ScCu5Zn2 (P4/mmm) / r2SCAN / energy above the convex hull 105 meV per atom / cohesive energy per atom 3.41 eV per atom / DOS at the Fermi level 0.42 per eV per atom / bare Sommerfeld coefficient 8.00 mJ/(mol K²) / mass density 7.72 g/cm³
Ca5Pd3 (I4/mcm) / r2SCAN / energy above the convex hull 12 meV per atom / cohesive energy per atom 3.42 eV per atom / DOS at the Fermi level 0.50 per eV per atom / bare Sommerfeld coefficient 9.52 mJ/(mol K²) / mass density 4.13 g/cm³
Y2FeNiC (P4/mmm) / r2SCAN / energy above the convex hull 107 meV per atom / cohesive energy per atom 5.27 eV per atom / DOS at the Fermi level 0.54 per eV per atom / bare Sommerfeld coefficient 6.40 mJ/(mol K²) / mass density 5.73 g/cm³
Y12MgCo6 (Im-3) / r2SCAN / energy above the convex hull 26 meV per atom / cohesive energy per atom 4.25 eV per atom / DOS at the Fermi level 1.02 per eV per atom / bare Sommerfeld coefficient 45.6 mJ/(mol K²) / mass density 5.09 g/cm³
Y2B5 (C2/c) / r2SCAN / energy above the convex hull 11 meV per atom / cohesive energy per atom 6.26 eV per atom / DOS at the Fermi level 0.19 per eV per atom / bare Sommerfeld coefficient 3.08 mJ/(mol K²) / mass density 4.37 g/cm³
Mg2Cu3Al2 (R-3m) / r2SCAN / energy above the convex hull 75 meV per atom / cohesive energy per atom 3.34 eV per atom / DOS at the Fermi level 0.25 per eV per atom / bare Sommerfeld coefficient 4.06 mJ/(mol K²) / mass density 4.48 g/cm³
Cs2Mg5Pb3 (I4/mmm) / r2SCAN / energy above the convex hull 0.0 meV per atom / cohesive energy per atom 2.08 eV per atom / DOS at the Fermi level 0.37 per eV per atom / bare Sommerfeld coefficient 8.8 mJ/(mol K²) / mass density 5.12 g/cm³ / energy of formation including the spin-orbit interaction -0.261 eV per atom
PtAu3 (C2/m) / r2SCAN / energy above the convex hull 22 meV per atom / cohesive energy per atom 3.96 eV per atom / DOS at the Fermi level 0.37 per eV per atom / bare Sommerfeld coefficient 3.48 mJ/(mol K²) / mass density 19.31 g/cm³ / energy of formation including the spin-orbit interaction 0.020 eV per atom
Nb2CrFe (Fm-3m) / r2SCAN / energy above the convex hull 132 meV per atom / cohesive energy per atom 5.14 eV per atom / DOS at the Fermi level 0.50 per eV per atom / bare Sommerfeld coefficient 4.68 mJ/(mol K²) / mass density 8.42 g/cm³
MgTiIr2 (P4/mmm) / r2SCAN / energy above the convex hull 11 meV per atom / cohesive energy per atom 6.01 eV per atom / DOS at the Fermi level 0.15 per eV per atom / bare Sommerfeld coefficient 1.44 mJ/(mol K²) / mass density 12.84 g/cm³ / energy of formation including the spin-orbit interaction -0.832 eV per atom
BaPd2Ga2 (P21/c) / r2SCAN / energy above the convex hull 0.0 meV per atom / cohesive energy per atom 3.92 eV per atom / DOS at the Fermi level 0.41 per eV per atom / bare Sommerfeld coefficient 4.85 mJ/(mol K²) / mass density 7.09 g/cm³
ScMn3P2 (C2/m) / r2SCAN / energy above the convex hull 83 meV per atom / cohesive energy per atom 4.20 eV per atom / DOS at the Fermi level 0.40 per eV per atom / bare Sommerfeld coefficient 5.70 mJ/(mol K²) / mass density 5.49 g/cm³
Y5RuZn4 (P4/mmm) / r2SCAN / energy above the convex hull 14 meV per atom / cohesive energy per atom 3.67 eV per atom / DOS at the Fermi level 0.78 per eV per atom / bare Sommerfeld coefficient 18.3 mJ/(mol K²) / mass density 6.08 g/cm³
La4ScMg (P4/mmm) / r2SCAN / energy above the convex hull 52 meV per atom / cohesive energy per atom 3.58 eV per atom / DOS at the Fermi level 0.92 per eV per atom / bare Sommerfeld coefficient 13.02 mJ/(mol K²) / mass density 5.16 g/cm³
Sc4Cu2GaAl (R-3m) / r2SCAN / energy above the convex hull 28 meV per atom / cohesive energy per atom 4.22 eV per atom / DOS at the Fermi level 0.59 per eV per atom / bare Sommerfeld coefficient 11.12 mJ/(mol K²) / mass density 4.61 g/cm³
K2YHfS4 (P2/m) / r2SCAN / energy above the convex hull 41 meV per atom / cohesive energy per atom 4.91 eV per atom / DOS at the Fermi level 0.31 per eV per atom / bare Sommerfeld coefficient 5.84 mJ/(mol K²) / mass density 4.13 g/cm³ / energy of formation including the spin-orbit interaction -1.909 eV per atom
La2Ni4AgAs3 (P-4m2) / r2SCAN / energy above the convex hull 78 meV per atom / cohesive energy per atom 4.55 eV per atom / DOS at the Fermi level 0.47 per eV per atom / bare Sommerfeld coefficient 11.2 mJ/(mol K²) / mass density 8.13 g/cm³
CaPdAg2 (Cmcm) / r2SCAN / energy above the convex hull 41 meV per atom / cohesive energy per atom 3.33 eV per atom / DOS at the Fermi level 0.34 per eV per atom / bare Sommerfeld coefficient 3.20 mJ/(mol K²) / mass density 7.35 g/cm³
Hf3Zr2In3 (Pmmm) / r2SCAN / energy above the convex hull 28 meV per atom / cohesive energy per atom 4.99 eV per atom / DOS at the Fermi level 0.81 per eV per atom / bare Sommerfeld coefficient 15.36 mJ/(mol K²) / mass density 10.1 g/cm³ / energy of formation including the spin-orbit interaction -0.285 eV per atom
YMg2Sb2 (P-3m1) / r²SCAN+rVV10 / energy above the convex hull 68 meV per atom / cohesive energy per atom 3.45 eV per atom / DOS at the Fermi level 0.34 per eV per atom / bare Sommerfeld coefficient 4.05 mJ/(mol K²) / mass density 4.72 g/cm³ / energy of formation including the spin-orbit interaction -0.739 eV per atom
MgZrTi (P4/nmm) / r2SCAN / energy above the convex hull 31 meV per atom / cohesive energy per atom 4.01 eV per atom / DOS at the Fermi level 0.98 per eV per atom / bare Sommerfeld coefficient 6.90 mJ/(mol K²) / mass density 4.33 g/cm³
ScNiGe (Pnma) / r2SCAN / energy above the convex hull 0.0 meV per atom / cohesive energy per atom 5.04 eV per atom / DOS at the Fermi level 0.43 per eV per atom / bare Sommerfeld coefficient 3.06 mJ/(mol K²) / mass density 6.34 g/cm³
Sr2Ir5Si4 (Fmmm) / r2SCAN / energy above the convex hull 49 meV per atom / cohesive energy per atom 6.11 eV per atom / DOS at the Fermi level 0.39 per eV per atom / bare Sommerfeld coefficient 10.2 mJ/(mol K²) / mass density 10.47 g/cm³ / energy of formation including the spin-orbit interaction -0.822 eV per atom
L12 Mg3In (Pm-3m) / r2SCAN / energy above the convex hull 0.0 meV per atom / cohesive energy per atom 1.99 eV per atom / DOS at the Fermi level 0.37 per eV per atom / bare Sommerfeld coefficient 3.52 mJ/(mol K²) / mass density 3.51 g/cm³
Zr2VRh5 (Pbam) / r2SCAN / energy above the convex hull 0.0 meV per atom / cohesive energy per atom 6.15 eV per atom / DOS at the Fermi level 0.54 per eV per atom / bare Sommerfeld coefficient 10.16 mJ/(mol K²) / mass density 10.06 g/cm³
Pa9O2N14 (P-3) / r2SCAN / energy above the convex hull 19 meV per atom / cohesive energy per atom 7.35 eV per atom / DOS at the Fermi level 0.46 per eV per atom / bare Sommerfeld coefficient 27.3 mJ/(mol K²) / mass density 10.69 g/cm³ / energy of formation including the spin-orbit interaction -2.181 eV per atom
Ba4InSb4 (P42/nmc) / r²SCAN+rVV10 / energy above the convex hull 60 meV per atom / cohesive energy per atom 3.61 eV per atom / DOS at the Fermi level 0.59 per eV per atom / bare Sommerfeld coefficient 12.42 mJ/(mol K²) / mass density 5.20 g/cm³ / energy of formation including the spin-orbit interaction -1.097 eV per atom
CaCrOTe2 (C2/m) / r2SCAN / energy above the convex hull 204 meV per atom / cohesive energy per atom 4.05 eV per atom / DOS at the Fermi level 0.34 per eV per atom / bare Sommerfeld coefficient 3.95 mJ/(mol K²) / mass density 5.56 g/cm³ / energy of formation including the spin-orbit interaction -1.457 eV per atom
Sr2In3Ge2 (C2/m) / r2SCAN / energy above the convex hull 88 meV per atom / cohesive energy per atom 3.10 eV per atom / DOS at the Fermi level 0.43 per eV per atom / bare Sommerfeld coefficient 7.00 mJ/(mol K²) / mass density 5.85 g/cm³
YGeSb (Cmcm) / r2SCAN / energy above the convex hull 142 meV per atom / cohesive energy per atom 4.31 eV per atom / DOS at the Fermi level 0.25 per eV per atom / bare Sommerfeld coefficient 1.80 mJ/(mol K²) / mass density 6.49 g/cm³ / energy of formation including the spin-orbit interaction -0.791 eV per atom
Zr4AsSe5 (C2/m) / r2SCAN / energy above the convex hull 33 meV per atom / cohesive energy per atom 5.33 eV per atom / DOS at the Fermi level 0.41 per eV per atom / bare Sommerfeld coefficient 9.8 mJ/(mol K²) / mass density 5.82 g/cm³
Ru2InGe (P4/mmm) / r2SCAN / energy above the convex hull 86 meV per atom / cohesive energy per atom 4.85 eV per atom / DOS at the Fermi level 0.37 per eV per atom / bare Sommerfeld coefficient 3.52 mJ/(mol K²) / mass density 10.8 g/cm³